Simulation summary

molybdic anhydride-II [P21/m, #11] by a thermal average over PBEsol's bands (fitted to HSE06's) → holes' conductivity mass on HSE06's bands 1.681 mₑ